Calculated properties

PET-MAD-S 1.6 (machine-learned potential) predicts that sphalerite-type cadmium selenide has a cell volume V of 230.9 Å³, a number of formula units Z of 4 and a volume per atom of 28.86 Å³.
MACE-MPA-0+D3(BJ) (machine-learned potential) predicts that BeZn5SSe5 in Pm, no. 6 has a cell volume V of 254.8 Å³ and a number of atoms in the cell of 12.
r2SCAN+rVV10 predicts that KNa3InGa3BiSb15 in Pm, no. 6 has a cell volume V (24 atoms) of 753.4 Å³ and a volume per atom of 31.39 Å³.
rev-vdW-DF2 gives TaSn2S4Se2 in C2/m, no. 12 a cell volume V (18 atoms) of 421.4 Å³.
PBEsol predicts that the Ru-Co-Al compound Ru3Co2Al5 in P2/m, no. 10 has a cell volume V of 124.9 Å³ and a number of formula units Z of 1.
r²SCAN gives the Sc-Pd-Pt-Sn compound ScPdPtSn in F-43m, no. 216 a cell volume V of 280.9 Å³ and a number of atoms in the cell of 16.
PBE gives KSbCl6 in R-3 a cell volume V (hexagonal axes) of 793.9 Å³, a number of formula units Z of 3 and a volume per atom of 33.08 Å³.
r²SCAN predicts that tetragonal CsAuI3 has a cell volume V of 856.2 Å³ and a number of formula units Z of 4.
EAM (force field) predicts that gamma-titanium aluminide in P4/mmm, no. 123 has a cell volume V of 33.46 Å³, a number of atoms in the cell of 2 and a volume per atom of 16.73 Å³.
r²SCAN predicts that the zirconium niobium carbide ZrNb3C4 in R-3m, no. 166 has a cell volume V (hexagonal axes) of 279.8 Å³ and a number of formula units Z of 3.
N12 gives silica in Ima2, no. 46 (remark: doubtful) a cell volume V of 437.8 Å³ and a number of formula units Z of 8.
HSE06+D3 predicts that Ge2P2Se5 in P-3m1, no. 164 has a cell volume V (9 atoms) of 181.4 Å³ and a volume per atom of 20.16 Å³.
r2SCAN+rVV10 gives the titanium cobalt zinc antimonide TiCoZnSb2 in Pmn21, no. 31 a cell volume V of 1575 Å³ and a number of formula units Z of 16.
SevenNet-l3i5 (machine-learned potential) predicts that the lutetium indium phosphide Lu3In2P5 in C2/m, no. 12 has a cell volume V of 424.2 Å³ and a number of formula units Z of 2.
PBEsol predicts that Cr2B3 in Cmcm has a cell volume V of 153.0 Å³, a number of formula units Z of 4 and a volume per atom of 7.650 Å³.
r²SCAN gives the strontium magnesium silicide SrMg2Si2 in I4/mmm, no. 139 a cell volume V (10 atoms) of 225.5 Å³.
optPBE-vdW predicts that TlSe-type In0.5Ga0.5Se has a cell volume V of 434.2 Å³, a number of atoms in the cell of 16 and a volume per atom of 27.14 Å³.
PBEsol gives the lithium niobium zinc oxide Li4NbZn3O8 in R-3m, no. 166 a cell volume V (hexagonal axes) of 450.7 Å³ and a number of atoms in the cell of 48.
rev-vdW-DF2 predicts that Sc2S2Se in R-3m, no. 166 has a cell volume V (hexagonal axes) of 333.3 Å³ and a number of atoms in the cell of 15.
PBE predicts that the rhenium molybdenum oxide ReMoO6 in P4212, no. 90 has a cell volume V of 216.8 Å³ and a number of atoms in the cell of 16.
PBEsol predicts that In2BiSb in P-4m2 has a cell volume V of 145.1 Å³, a number of atoms in the cell of 4 and a volume per atom of 36.27 Å³.
PBEsol predicts that the hafnium tantalum niobium nitride HfTa2Nb2N5 in R-3m, no. 166 has a cell volume V (hexagonal axes, Z = 3) of 319.4 Å³.
r²SCAN gives LaYTeO6 in P212121 a cell volume V of 504.7 Å³ and a number of formula units Z of 4.
PET-OMat-S (machine-learned potential) gives GaSi3C3N in Pm, no. 6 a cell volume V of 85.83 Å³ and a number of atoms in the cell of 8.